Simulation summary

- AsIn₂Sb in P4̄m2, No. 115: DFT (LDA) unit cell volume 244.0 Å³, number of atoms in the cell 8, volume per atom 30.50 Å³
- Nb5Fe in P4/mmm: DFT-r2SCAN conventional cell volume 101.7 Å³, number of formula units Z 1
- lithium nickel fluoride (Li₄Ni₃F₁₂) in R3̄, No. 148: r²SCAN+U cell volume V (hexagonal axes, 57 atoms) 563.2 Å³
- Sr2Ga2SiO7 in P21: DFT-r2SCAN unit-cell volume (24 atoms) 338.2 Å³
- zinc-blende AlP in F-43m: WC unit cell volume (8 atoms) 166.0 Å³, volume per atom 20.75 Å³
- hafnium oxide (HfO₂) in P4₂/nmc, No. 137: DFT (LDA) conventional cell volume 63.41 Å³, number of atoms in the cell 6
- erbium titanium antimonide (ErTiSb) in I4/mmm, No. 139: DFT-r2SCAN conventional cell volume 278.6 Å³, number of atoms in the cell 12, volume per atom 23.22 Å³
- AlGaPSb in I2₁2₁2₁, No. 24: r²SCAN+SOC unit-cell volume 391.8 Å³, number of atoms in the cell 16
- IrRhAl₂ intermetallic in Fm3̄m, No. 225: MS1 cell volume V 212.1 Å³, number of formula units Z 4, volume per atom 13.26 Å³
- CaPtF6 in R-3: DFT-r2SCAN volume of the conventional unit cell (hexagonal axes, Z = 3) 351.6 Å³
- Cl₆K₃P in Fm3̄m, No. 225: DFT-PBEsol volume of the conventional unit cell 1175 Å³, number of atoms in the cell 40, volume per atom 29.36 Å³
- Hg₂Pb₂Se₃Te in P3m1, No. 156: r²SCAN+rVV10 unit cell volume 277.0 Å³, number of formula units Z 1
- barium magnesium silver nitride (BaMgAgN) in F4̄3m, No. 216: DFT-PBEsol unit cell volume 332.5 Å³, number of atoms in the cell 16, volume per atom 20.78 Å³
- InAlSn intermetallic in Pm, No. 6: DFT-r2SCAN cell volume V (Z = 26) 2040 Å³, volume per atom 26.15 Å³
- FeCo2Ni in P4/mmm: DFT-PBEsol unit cell volume (4 atoms) 42.30 Å³
- AgFPbSe in Cmme, No. 67: r²SCAN+rVV10 volume of the conventional unit cell (16 atoms) 331.5 Å³